Computed values

Measurements on CaHfO3 (Pnma) find a formation enthalpy of -433 kcal/mol (298 K). calcium hafnate (Cmcm) was studied in r²SCAN, where its formation energy equals -3.6 eV/atom.

Within r²SCAN+rVV10, Cs2RbBiCl6 (R-3) is found to have a formation energy of -1.9 eV/atom.

Within r²SCAN, HoAgSe2 (I41md) is found to have a formation energy of -1.4 eV/atom.

Within r²SCAN+U+rVV10, V3O5(OH) (Cm) is found to have a formation energy of -2.3 eV/atom.

Within PW91, Na2F (P-3m1) is found to have a formation energy of -1.7 eV/atom.

Within r²SCAN+rVV10, CsInZr2O6 (Immm) is found to have a formation energy of -3.0 eV/atom.

Pb3HgBr6 (P-3m1) was studied in r²SCAN+rVV10, where its formation energy equals -0.9 eV/atom.

LiMgPd (P4/nmm) was studied in r²SCAN, where its formation energy equals -0.4 eV/atom.

TiMoN2 (P-6m2) was studied in MACE-MPA-0 (machine-learned potential), where its formation energy equals -1.0 eV/atom.

Bi4Te3Se3 (R3m) was studied in r²SCAN+D4, where its formation energy equals -0.4 eV/atom.

Within GGA-PBE, CsYZnSe3 (Cmcm) is found to have a formation energy of -1.4 eV/atom.

Experiment gives SnF4 (I4/mmm) a formation enthalpy of -1188 kJ/mol (298.15 K). Within r²SCAN+rVV10, SnF4 (Fdd2) is found to have a formation energy of -2.6 eV/atom.

NaBa2AuO4 (P4/mmm) was studied in r²SCAN, where its formation energy equals -2.0 eV/atom.

Ti2Mn3Ge3O (P63/mcm) was studied in r²SCAN, where its formation energy equals -0.7 eV/atom.

Within r²SCAN, KTa2Nb2O6 (P4/mmm) is found to have a formation energy of -2.5 eV/atom.

HfRh3 (Pm-3m) was studied in LDA, where its formation energy equals -0.8 eV/atom.